DFT results

| Formula | Symmetry | Case | Theory | Result |
|---|---|---|---|---|
| GaS (gallium(II) sulfide) | P-6m2 | sulfur-site chlorine (Cl_S), Wyckoff 2i, x = 2/3, y = 1/3, z = 0.15, growth conditions giving the defect its lowest formation energy | r2SCAN+rVV10 with HSE06 band edges | defect formation energy of the +1 charge state for EF at the valence band edge -0.07 eV; defect formation energy of the 0 charge state for EF at the valence band edge 1.54 eV; defect formation energy of the -1 charge state for EF at the valence band edge 3.23 eV |
| NaSn2MoF8 | P-1 | - | r2SCAN+U | electric field gradient (EFG) Vzz at molybdenum nuclei 5.72 ×10²¹ V/m²; asymmetry parameter η of the Mo EFG tensor 0.80; Mo quadrupolar coupling magnitude 3.05 MHz; highest pure quadrupole resonance frequency of molybdenum 0.832 MHz |